Computed values

Q: What does r²SCAN+U give for TiTa3O6 (R-3, #148)?
A: The electron density of states mass is 8.6 m_e, the effective density of conduction states at 300 K is 6.3e+20 per cm³, the distance to the next conduction band is 0.24 eV, the hole mass is 2.9 m_e, the hole density of states mass is 4.6 m_e and the effective density of valence states at 300 K is 2.5e+20 per cm³.